Calculated properties

Within an optimally tuned hybrid with spin-orbit coupling, HfZn₂O₄ [C2/m] is found to have a theoretical band gap of 5.42 eV. Within DFT (PBEsol), Sc₆BaTe₈ [P2/m] is found to have a surface energy of the lowest termination of the easiest face of 0.40 J/m². C12H12MnN10O2 [P21/c] was studied in r2SCAN+rVV10, where its largest spin moment within a sphere equals 4.23 μB, its mean spin splitting in the top 1 eV of filled states equals 0.000 eV, its mean spin splitting in the bottom 1 eV of empty states equals 0.013 eV and its best other order less best altermagnet equals 0.0 meV per magnetic atom. Within r2SCAN meta-GGA, V6CrMn [Amm2] is found to have a magnetisation of 0.19 T and a spin polarisation at Fermi level of -9 %. Within r2SCAN+rVV10, AgSr₂BaCl₈ [P1̄] is found to have a mean electron effective mass of 32.00 m_e. The Hᵢ defect in alpha-quartz germanium dioxide (at the defect's most favorable μ limit) was studied in r2SCAN with HSE06 band edges, where its formation energy with Fermi level in mid gap equals 0.16 eV. Within r2SCAN meta-GGA, TcLaSiN [P4/nmm] is found to have a quadrupole coupling size (Tc) of 22.4 MHz, a highest NQR line (Tc) of 3.73 MHz, a field gradient Vzz (Si) of -0.49 ×10²¹ V/m², a field gradient's asymmetry (Si) of 0.00, a field gradient Vzz (N) of -0.18 ×10²¹ V/m² and a field gradient's asymmetry (N) of 0.00. Within r2SCAN meta-GGA, RhAg₇F₁₂ [R3̄] is found to have a resistivity times mean free path along worst axis of 129 ×10⁻¹⁶ Ω m² and a spin polarisation of current of -99 %.